At the r2SCAN+U level, Mg2FeF6 (No. 136) shows a dE_g/dP of -1.2 meV/GPa, a calculated dE_g/d ln V of 0.12 eV, a calculated a_V (lowest direct gap) of 0.13 eV, a normalized volume derivative of the magnetic moment, (V/M)(dM/dV) of 0.00 and a bulk modulus (K) of 107 GPa.